Calculated properties

GeMg2Se3 [P-3m1, #164] was studied in PET-OMAD-S (machine-learned potential), where its unit cell volume (Z = 1) equals 125.2 Å³.

Within SevenNet-0 (machine-learned potential), YAsO2F2 [P-4m2, #115] is found to have a unit cell volume (Z = 1) of 78.70 Å³ and a volume per atom of 13.12 Å³.

Within DFT-HSE06, Ca3CdF8 [Pm-3m, #221] is found to have a unit cell volume (Z = 1) of 163.4 Å³ and a volume per atom of 13.62 Å³.

ZnSc2Ga2O7 [P63mc, #186] was studied in DFT-r2SCAN, where its unit cell volume equals 267.6 Å³ and its number of formula units Z equals 2.